First-principles data

* Cs2RbMn3Cl9 in R-3m: r2SCAN+U+rVV10 shifted to the HSE06 gap refractive index at 589 nm (across c) 1.76, refractive index at 589 nm (along c) 1.78
* Cu8AgPt3, (001)-oriented film, about 13 Å thick ({111} on the underlying cubic axes): HSE06 calculated band gap 0.00 eV